Calculated properties

Sr₂GeO₄ (space group Pna2₁) / hybrid DFT (HSE06) / total magnetic moment: 0.00 μB/formula unit
Li2MgCl4 (space group Cmc21) / DFT (PBEsol) / magnetic moment: 0.00 μB per formula unit
Ti-Ta compound TiTa₈ (space group I4/mmm) / DFT (r2SCAN) (remark: the magnetic order is undecided) / magnetic moment per formula unit: 0.00 μB
Fe-Zn compound Fe₇Zn (space group I4/mmm) / DFT (r2SCAN) / magnetic moment per formula unit: 18.17 μB